{"formula": "trigonal antimony sesquioxide (Sb2O3)", "sg": "P-3m1", "xc": "DFT-PBE", "volume of the conventional unit cell (5 atoms) [Å³]": 72.15}
{"formula": "theta-Al2O3", "sg": "C2/m", "xc": "rigid-ion Morse (force field)", "volume of the conventional unit cell (20 atoms) [Å³]": 178.6}
{"formula": "monoclinic ZrNa2K2S3Se", "sg": "Cm", "xc": "PET-OMat-S (machine-learned potential)", "volume of the conventional unit cell (18 atoms) [Å³]": 649.2}
{"formula": "orthorhombic TiCu2RbCsO4", "sg": "Ima2", "xc": "r²SCAN+rVV10", "volume of the conventional unit cell [Å³]": 649.1, "number of atoms in the cell": 36, "volume per atom [Å³]": 18.03}
{"formula": "Zn2MoO4(TeO3)", "sg": "P21", "xc": "DFT-r2SCAN", "volume of the conventional unit cell [Å³]": 312.0, "number of formula units Z": 2}
{"formula": "monoclinic Zr5Se5O3", "sg": "Cm", "xc": "DFT-PBEsol", "volume of the conventional unit cell [Å³]": 519.9, "number of atoms in the cell": 26, "volume per atom [Å³]": 20.00}
{"formula": "tetragonal Rb2SeCl4IBr", "sg": "I4mm", "xc": "PET-OMat-S (machine-learned potential)", "volume of the conventional unit cell (Z = 2) [Å³]": 616.1}
{"formula": "tetragonal Au3Fe", "sg": "P4/mmm", "xc": "DFT-r2SCAN", "volume of the conventional unit cell [Å³]": 66.36, "number of formula units Z": 1}
{"formula": "rhombohedral scandium orthoaluminate (ScAlO3)", "sg": "R-3c", "xc": "DFT-r2SCAN", "volume of the conventional unit cell (hexagonal axes, 30 atoms) [Å³]": 282.5}
{"formula": "monoclinic Au2SrBaSi4P6", "sg": "Pm", "xc": "MS0", "volume of the conventional unit cell [Å³]": 323.1, "number of formula units Z": 1}
{"formula": "trigonal Be2ZnN2", "sg": "P-3m1", "xc": "DFT-HSE06", "volume of the conventional unit cell [Å³]": 38.15, "number of atoms in the cell": 5}
{"formula": "rhombohedral Al2LiIO6", "sg": "R3", "xc": "PET-OMat-S (machine-learned potential)", "volume of the conventional unit cell (hexagonal axes) [Å³]": 311.1, "number of formula units Z": 3}
{"formula": "rhombohedral Ge2SiN4", "sg": "R3m", "xc": "DFT-PBEsol", "volume of the conventional unit cell (hexagonal axes, Z = 6) [Å³]": 394.3}
{"formula": "hexagonal SnZr2", "sg": "P6_3/mmc", "xc": "DFT (LDA)", "volume of the conventional unit cell (Z = 2) [Å³]": 126.3}
{"formula": "tetragonal Bi2LaO4Cl", "sg": "P4/mmm", "xc": "r²SCAN+D4", "volume of the conventional unit cell (Z = 1) [Å³]": 141.3}
{"formula": "InAl4PSb4", "sg": "I-4", "xc": "SCAN+rVV10", "volume of the conventional unit cell [Å³]": 559.5, "number of formula units Z": 2}